| compound | space group | case | theory | remark | conductivity mass at 300 K (a) [m_e] | conductivity mass at 300 K (b) [m_e] | conductivity mass at 300 K (c) [m_e] |
|---|---|---|---|---|---|---|---|
| MgB4 | Pnma | holes | PBEsol on HSE06 bands | Along at least one direction, the mobility isn't converged | 0.13 | 0.68 | 0.54 |